Computed values

Compound; Symmetry; Theory; Remark; Formation energy [eV/atom]
LaLuO2; #166; MS0; doubtful: it includes the strain energy of another functional's geometry; -3.0
HgNa4Se3; #9; r2SCAN+rVV10; -; -1.0